Computed values

With DFT (r2SCAN), we obtain for UAgSmO5 (space group P21/c) a unit-cell volume (32 atoms) of 481.0 Å³.
Calculations on Au2SnGeBr6 (space group R-3) with DFT (r2SCAN) (remark: doubtful: the cell's symmetry or starting geometry may have kept it from a lower structure) yield a unit cell volume (hexagonal axes, 30 atoms) of 917.5 Å³.
Calculations on Pb2CdSe2Te (space group P-3m1) with DFT (LDA) yield a conventional cell volume of 162.3 Å³ and a number of atoms in the cell of 6.
With PET-OMat-S (machine-learned potential), we obtain for cubic VPbO3 a volume of the conventional unit cell (5 atoms) of 61.22 Å³ and a volume per atom of 12.24 Å³.